Simulation summary

HfTaFe4 (F-43m), (100) surface, ending in half a plane of Hf over 2 Fe by r²SCAN => surface energy 2.89 J/m²
V2NiCuSi2 (Pmn21), (010) surface by r²SCAN => surface energy 2.44 J/m²
In2GeTe3 (Immm), (010) surface by r²SCAN => surface energy 0.25 J/m²
In2Zr6N(111) surface (Fm-3m), Zr3In termination above N by r²SCAN => surface energy 1.54 J/m²
IrFe3O6(110) surface (Ia-3) by r²SCAN => surface energy 1.46 J/m²
Ti2AgLaO6(01-15) surface (R32) by r²SCAN => surface energy 0.94 J/m²
CaSi2Se2 (P-3m1), (10-11) surface by r2SCAN+rVV10 => surface energy 0.81 J/m²
HfMg2O4(100) surface (C2/m), 21.1 Å film by rev-vdW-DF2 (remark: doubtful: it includes the strain energy of another functional's geometry) => surface energy 0.86 J/m²